{"formula": "Hf2GaC", "sg": "R3m", "xc": "mBEEF", "volume of the unit cell (hexagonal axes, 12 atoms) [Å³]": 190.6, "volume per atom [Å³]": 15.89}
{"formula": "tetragonal Rh2Ba", "sg": "I41/amd", "xc": "DFT (PBEsol)", "unit cell volume [Å³]": 281.0, "number of formula units Z": 4}
{"formula": "Hg6S4SeTe", "sg": "P3m1", "xc": "DFT (PBEsol)", "unit cell volume [Å³]": 329.7, "number of atoms in the cell": 12}
{"formula": "rhombohedral MnNi3Mg3O8", "sg": "R-3m", "xc": "r2SCAN+U", "conventional cell volume (hexagonal axes, 45 atoms) [Å³]": 437.0}